{"compound": "Sr2CoO4", "space_group": "Cmce", "method": "r2SCAN+U shifted to the HSE06 gap", "theoretical absorption edge offset above E_g [eV]": 0.20, "direct optical absorption onset E_onset at 10 μm⁻¹ [eV]": 2.11, "α_direct at λ = 589 nm [per μm]": 8.8, "η_max of an ideal 0.5 μm thick solar cell (direct transitions only) [%]": 20.9}
{"compound": "Ca₂Mg₃Pd", "space_group": "R3̄m", "system": "zinc-on-magnesium substitution, dopant: Zn, 16.7%", "method": "WC", "electronic DOS in a window of about ±0.4 eV centered on the Fermi energy [states/eV per atom]": 0.621}
{"compound": "CePaN₂", "space_group": "R3̄m", "method": "DFT-r2SCAN", "density of states at the Fermi energy including spin-orbit interaction [per eV per atom]": 0.62}
{"compound": "KNaMnCl₄", "space_group": "P2₁/m", "method": "r2SCAN+U+rVV10", "m_e* (5° from a*) [m0]": 0.59, "electron m* (∥ b) [m0]": 0.63, "conduction-band effective mass at 5° from the c axis [m0]": 0.72}